With Ziman's formula (on r²SCAN's electron-phonon coupling, with PBEsol's spin-orbit correction), we obtain for CPbTh2 (#166) a d ln ρ_e-ph/dT at room temperature (r2SCAN, SOC-corrected where applicable) of 0.353 % per K.

Calculations on SnTeY2 (#166) with Ziman's formula (on r²SCAN's electron-phonon coupling, with PBEsol's spin-orbit correction) yield a d ln ρ_e-ph/dT at room temperature (r2SCAN, SOC-corrected where applicable) of 0.356 % per K.